When triclinic indium uranium oxide (InU3O10) [P-1] is calculated with HSE06 hybrid DFT, the largest sphere-integrated U moment magnitude is 0.85 Bohr magnetons.
We ran HSE06 hybrid DFT on monoclinic AmMn4LaCa2O12 [Pm] and found that its largest sphere-integrated Am moment magnitude is 5.42 Bohr magnetons and its largest sphere-integrated Mn moment magnitude is 3.15 Bohr magnetons.
When Cu2FeF9 [P-3m1] is calculated with HSE06 hybrid DFT, the largest sphere-integrated Fe moment magnitude is 4.02 Bohr magnetons and the largest sphere-integrated Cu moment magnitude is 1.28 Bohr magnetons.
When monoclinic OsTlOCl4 [C2/m] is calculated with HSE06 hybrid DFT, the largest sphere-integrated Os moment magnitude is 1.03 Bohr magnetons.
When monoclinic cesium sodium nickel fluoride (Cs2NaNiF6) [C2/m] is calculated with HSE06 hybrid DFT, the largest sphere-integrated Ni moment magnitude is 0.84 Bohr magnetons.
When Cs2AgCo3F12 [C2/m] is calculated with HSE06 hybrid DFT, the largest sphere-integrated Co moment magnitude is 3.15 Bohr magnetons and the largest sphere-integrated F moment magnitude is 0.16 Bohr magnetons.
We ran HSE06 hybrid DFT on orthorhombic FeCuPb2Sr2O6 [Pnc2] and found that its largest sphere-integrated Fe moment magnitude is 3.92 Bohr magnetons.
We ran HSE06 hybrid DFT on monoclinic Li4Mn3VP4O16 [Pm] and found that its largest sphere-integrated Mn moment magnitude is 4.25 Bohr magnetons and its largest sphere-integrated V moment magnitude is 2.29 Bohr magnetons.
When NiSnF6·6H2O [R-3] is calculated with HSE06 hybrid DFT, the largest sphere-integrated Ni moment magnitude is 1.75 Bohr magnetons.
When monoclinic CoNiP4O12 [C2/c] is calculated with HSE06 hybrid DFT, the largest sphere-integrated Co moment magnitude is 2.64 Bohr magnetons and the largest sphere-integrated Ni moment magnitude is 1.75 Bohr magnetons.
When BaGa(PO4)2 [C2/m] is calculated with HSE06 hybrid DFT, the largest sphere-integrated O moment magnitude is 0.26 Bohr magnetons.
We ran HSE06 hybrid DFT on hexagonal silver magnesium fluoride (Ag5Mg3F12) [P-62m] and found that its largest sphere-integrated Ag moment magnitude is 0.14 Bohr magnetons.
When orthorhombic FeNaPO4 [Pnma] is calculated with HSE06 hybrid DFT, the largest sphere-integrated Fe moment magnitude is 3.48 Bohr magnetons.
We ran HSE06 hybrid DFT on LiMo2O3(PO4)2 [P21/m] and found that its largest sphere-integrated Mo moment magnitude is 0.38 Bohr magnetons and its largest sphere-integrated O moment magnitude is 0.13 Bohr magnetons.
We ran HSE06 hybrid DFT on cubic cesium thallium tungsten chloride (Cs2TlWCl6) [Fm-3m] and found that its largest sphere-integrated W moment magnitude is 1.85 Bohr magnetons.
We ran HSE06 hybrid DFT on tetragonal cerium yttrium nitride (Ce4YN5) [I4/mmm] and found that its largest sphere-integrated Ce moment magnitude is 0.86 Bohr magnetons.
We ran HSE06 hybrid DFT on monoclinic MnTl2I2Br4 [C2/m] and found that its largest sphere-integrated Mn moment magnitude is 3.85 Bohr magnetons and its largest sphere-integrated I moment magnitude is 0.26 Bohr magnetons.
When orthorhombic yttrium titanium oxide (YTi2O5) [Pmmn] is calculated with HSE06 hybrid DFT, the largest sphere-integrated Ti moment magnitude is 0.46 Bohr magnetons.
We ran HSE06 hybrid DFT on monoclinic FeLi4TeO6 [C2] and found that its largest sphere-integrated Fe moment magnitude is 3.46 Bohr magnetons.
When Fr2Cu3NiF10 [P-1] is calculated with HSE06 hybrid DFT, the largest sphere-integrated Ni moment magnitude is 1.75 Bohr magnetons and the largest sphere-integrated Cu moment magnitude is 0.82 Bohr magnetons.
We ran HSE06 hybrid DFT on K2NiRh2O6 [C2/m] and found that its largest sphere-integrated Ni moment magnitude is 1.61 Bohr magnetons and its largest sphere-integrated Rh moment magnitude is 0.55 Bohr magnetons.
When orthorhombic potassium strontium zinc fluoride (KSrZnF6) [Imma] is calculated with HSE06 hybrid DFT, the largest sphere-integrated Zn moment magnitude is 0.30 Bohr magnetons and the largest sphere-integrated F moment magnitude is 0.17 Bohr magnetons.
We ran HSE06 hybrid DFT on rhombohedral Mn2Bi3Sb3O14 [R-3m] and found that its largest sphere-integrated Mn moment magnitude is 4.26 Bohr magnetons.
We ran HSE06 hybrid DFT on francisite-type BiCu3O8Se2Br and found that its largest sphere-integrated Cu moment magnitude is 0.75 Bohr magnetons and its largest sphere-integrated O moment magnitude is 0.19 Bohr magnetons.